Simulation summary

* GaPdRuZn [F-43m]: PBEsol+DMFT Sommerfeld constant 3.980 mJ/(mol K²)
* Bi2GaIn8 [C2/m]: DFT (r2SCAN) atomization energy per atom 2.37 eV/atom, electronic density of states at the Fermi level N(E_F) 0.44 per eV per atom, Sommerfeld parameter γ from the bare DOS at E_F 11.6 mJ/(mol K²), mass density 7.55 g/cm³, SOC-corrected formation energy 0.047 eV/atom